orthorhombic K2BeSiS4 (space group Fddd, orthorhombic)
functional: DFT (r2SCAN)
shear modulus G: 11 GPa
tensile modulus: 29 GPa

cubic GaVF3 (space group Pm-3m, cubic)
functional: r2SCAN+U
incompressibility: 80 GPa

(20-1)-oriented monoclinic Y4N2Te2Se surface (space group C2/m, monoclinic), outermost layer half a layer of Se, subsurface YTe
functional: DFT (r2SCAN)
change in distance of the outermost Se atoms from the slab midplane on relaxation: -0.07 Å

a-W25O75, substitutional P impurity at the O site (P_O)
functional: hybrid DFT (HSE06)
remark: this method missed its lab check; a learned potential made the glass
std. dev. over sites, vertical level vs. VBM, -1 → 0: 0.31 eV

monoclinic BaRu2O8 (space group C2/m, monoclinic)
functional: DFT (r2SCAN)
E_form: -1.27 eV/atom

OsP4 (space group C2221)
functional: Boltzmann equation in r2SCAN
relative coherence contribution to the lattice thermal conductivity at 300 K (BTE, r2SCAN): 0.28 %
r2SCAN Boltzmann-transport lattice thermal conductivity anisotropy (highest/lowest direction) at 300 K: 1.31
lattice thermal conductivity along the least conductive direction at 300 K (BTE, r2SCAN): 23.27 W/(m K)
average frequency-normalised phonon linewidth at 300 K (Boltzmann transport, r2SCAN): 0.35 %
r2SCAN direction-averaged lattice thermal conductivity κL at 300 K: 26.5 W/(m K)

tetragonal Ta5Tc3 (space group P4/mmm, tetragonal)
functional: DFT (r2SCAN)
ε″ (interband, 0.5 eV): 34
ε″ (interband, 0.75 eV): 20
ε″ (interband, 1 eV): 16
ε″ (interband, 1.25 eV): 17
ε″ (interband, 1.5 eV): 20
ε″ (interband, 2 eV): 35

orthorhombic CsSCN (space group Pnma, orthorhombic), substitutional F impurity at the S site (F_S)
functional: hybrid DFT (HSE06)
(-/+) charge transition level above the VBM: 1.64 eV
(-/+) charge transition level below the CBM: 3.81 eV